Computed values

When orthorhombic Al2 Au1 Pd6 in Fmmm is calculated with DFT-r2SCAN, the field gradient Vzz (Al) is -0.63 ×10²¹ V/m², the field gradient's asymmetry (Al) is 0.23, the quadrupole coupling size (Al) is 2.24 MHz and the highest NQR line (Al) is 0.665 MHz.
When tetragonal Co1 Rh1 Ti2 in P4/mmm is calculated with DFT-r2SCAN, the interband ε2 (0.5 eV) is 48, the interband ε2 (0.75 eV) is 39, the interband ε2 (1 eV) is 29, the interband ε2 (1.25 eV) is 22, the interband ε2 (1.5 eV) is 16 and the interband ε2 (2 eV) is 18.
We ran r²SCAN+rVV10 on C15H13F in Cc and found that its mean Bader basin volume (C) is 10.9 Å³, its mean Bader basin volume (H) is 6.7 Å³ and its mean Bader basin volume (F) is 14.6 Å³.
When cubic perovskite SrSiO3 is calculated with r²SCAN+D4 (remark: without LO-TO splitting), the highest zone-center phonon frequency is 642 cm-1.
When ZrRhAl in Pnma is calculated with DFT-r2SCAN (remark: metallic, and in good metals electrons carry most of the heat), the bulk over shear modulus is 3.60, the longitudinal sound speed is 5.44 km/s, the transverse sound speed is 2.45 km/s, the mean sound speed is 2.76 km/s, the Debye temperature is 318 K and the minimum lattice thermal conductivity is 0.86 W/(m K).
When CoZnGa in Pmmm is calculated with DFT-r2SCAN, the shear modulus is 65 GPa.
We ran r²SCAN with HSE06 band edges on Si at the Ga position (Si_Ga) in tetragonal As2 Cu1 Ga3 Se2 in P-4m2 (site 1d at 0 0 0.5, in the growth that favours it most) and found that its formation energy with Fermi level in mid gap is 0.39 eV.
We ran r²SCAN+rVV10 on trigonal Bi4 Pt3 S2 in P31m and found that its density is 11.56 g/cm³, its energy above competing phases is 125 meV/atom, its cohesive energy is 4.10 eV/atom and its states at Fermi level is 0.32 per eV per atom.